Q: What does r2SCAN give for cubic lithium antimonide?
A: The unit cell volume is 278.7 Å³, the number of atoms in the cell is 16 and the volume per atom is 17.42 Å³.

Q: What does PET-OMAD-S (machine-learned potential) give for CsRbBi2S4 (C2)?
A: The unit cell volume is 550.3 Å³ and the number of atoms in the cell is 16.